Crystal	Symmetry	Method	Result
La3Au4In2	C2/m	DFT-r2SCAN	plasma energy ħω_p 3.40 eV; rms electron group velocity at EF 4.18 ×10⁵ m/s; ρ0λ product 19.9 ×10⁻¹⁶ Ω m²; minimum unscreened plasma frequency 2.93 eV; maximum plasma frequency 3.88 eV; ρ0λ along the best axis 16.9 ×10⁻¹⁶ Ω m²
Al4GaPt3Ca2	P-4m2	DFT-r2SCAN	plasma energy ħω_p 5.12 eV; rms electron group velocity at EF 6.51 ×10⁵ m/s; ρ0λ product 12.6 ×10⁻¹⁶ Ω m²; minimum unscreened plasma frequency 3.42 eV; maximum plasma frequency 5.78 eV; ρ0λ along the best axis 9.92 ×10⁻¹⁶ Ω m²
quadruple perovskite Mn7BiO12	Cm	r²SCAN+U	plasma energy ħω_p 1.68 eV; rms electron group velocity at EF 2.97 ×10⁵ m/s; ρ0λ product 56.6 ×10⁻¹⁶ Ω m²; minimum unscreened plasma frequency 1.43 eV; maximum plasma frequency 1.86 eV; ρ0λ along the best axis 46.6 ×10⁻¹⁶ Ω m²
LuCd2	P6/mmm	DFT-r2SCAN	plasma energy ħω_p 6.03 eV; rms electron group velocity at EF 7.47 ×10⁵ m/s; ρ0λ product 10.7 ×10⁻¹⁶ Ω m²; minimum unscreened plasma frequency 5.39 eV; maximum plasma frequency 7.13 eV; ρ0λ along the best axis 7.79 ×10⁻¹⁶ Ω m²
Ir4Sr2Ge3As	P-4m2	DFT-r2SCAN	plasma energy ħω_p 3.55 eV; rms electron group velocity at EF 4.66 ×10⁵ m/s; ρ0λ product 19.6 ×10⁻¹⁶ Ω m²; minimum unscreened plasma frequency 1.73 eV; maximum plasma frequency 4.18 eV; ρ0λ along the best axis 14.6 ×10⁻¹⁶ Ω m²
Ni21U2B6	Fm-3m	DFT-r2SCAN	plasma energy ħω_p 2.40 eV; rms electron group velocity at EF 1.66 ×10⁵ m/s; ρ0λ product 17.0 ×10⁻¹⁶ Ω m²; spin polarization of the current -8 %
Sn2In3Sr3	Cmcm	DFT-r2SCAN	plasma energy ħω_p 2.42 eV; rms electron group velocity at EF 3.85 ×10⁵ m/s; ρ0λ product 35.5 ×10⁻¹⁶ Ω m²; minimum unscreened plasma frequency 1.22 eV; maximum plasma frequency 2.90 eV; ρ0λ along the best axis 26.2 ×10⁻¹⁶ Ω m²
SnInAg2Sr	Imm2	DFT-r2SCAN	plasma energy ħω_p 4.65 eV; rms electron group velocity at EF 7.24 ×10⁵ m/s; ρ0λ product 18.2 ×10⁻¹⁶ Ω m²; minimum unscreened plasma frequency 3.85 eV; maximum plasma frequency 5.45 eV; ρ0λ along the best axis 15.3 ×10⁻¹⁶ Ω m²
Sc2YLa	Cmmm	DFT-r2SCAN	plasma energy ħω_p 3.21 eV; rms electron group velocity at EF 3.02 ×10⁵ m/s; ρ0λ product 15.3 ×10⁻¹⁶ Ω m²; minimum unscreened plasma frequency 2.96 eV; maximum plasma frequency 3.45 eV; ρ0λ along the best axis 14.0 ×10⁻¹⁶ Ω m²
platinum sesquisulfide	R-3m	r²SCAN+rVV10	plasma energy ħω_p 2.74 eV; rms electron group velocity at EF 4.98 ×10⁵ m/s; ρ0λ product 33.3 ×10⁻¹⁶ Ω m²; minimum unscreened plasma frequency 0.64 eV; maximum plasma frequency 3.32 eV; ρ0λ along the best axis 22.7 ×10⁻¹⁶ Ω m²
ZnFeY2	P4/mmm	DFT-r2SCAN	plasma energy ħω_p 4.02 eV; rms electron group velocity at EF 3.72 ×10⁵ m/s; ρ0λ product 13.6 ×10⁻¹⁶ Ω m²; minimum unscreened plasma frequency 3.86 eV; maximum plasma frequency 4.10 eV; ρ0λ along the best axis 12.9 ×10⁻¹⁶ Ω m²
Al2Pd6P	P-62m	DFT-r2SCAN	plasma energy ħω_p 4.31 eV; rms electron group velocity at EF 5.51 ×10⁵ m/s; ρ0λ product 16.1 ×10⁻¹⁶ Ω m²; minimum unscreened plasma frequency 3.73 eV; maximum plasma frequency 5.30 eV; ρ0λ along the best axis 11.3 ×10⁻¹⁶ Ω m²
Sn2AuPt9	P4/mmm	DFT-r2SCAN	plasma energy ħω_p 4.06 eV; rms electron group velocity at EF 3.53 ×10⁵ m/s; ρ0λ product 11.8 ×10⁻¹⁶ Ω m²; minimum unscreened plasma frequency 3.34 eV; maximum plasma frequency 4.37 eV; ρ0λ along the best axis 10.5 ×10⁻¹⁶ Ω m²
Cu2PdZr3	P4/mmm	DFT-r2SCAN	plasma energy ħω_p 3.74 eV; rms electron group velocity at EF 3.63 ×10⁵ m/s; ρ0λ product 13.6 ×10⁻¹⁶ Ω m²; minimum unscreened plasma frequency 2.85 eV; maximum plasma frequency 4.12 eV; ρ0λ along the best axis 11.8 ×10⁻¹⁶ Ω m²
MgNi3Al9	C2/m	DFT-r2SCAN	plasma energy ħω_p 4.26 eV; rms electron group velocity at EF 6.30 ×10⁵ m/s; ρ0λ product 18.4 ×10⁻¹⁶ Ω m²; minimum unscreened plasma frequency 4.12 eV; maximum plasma frequency 4.46 eV; ρ0λ along the best axis 16.9 ×10⁻¹⁶ Ω m²
Ni4ZrHf2As4	Pm	DFT-r2SCAN	plasma energy ħω_p 1.08 eV; rms electron group velocity at EF 2.23 ×10⁵ m/s; ρ0λ product 102 ×10⁻¹⁶ Ω m²; minimum unscreened plasma frequency 0.82 eV; maximum plasma frequency 1.25 eV; ρ0λ along the best axis 74.6 ×10⁻¹⁶ Ω m²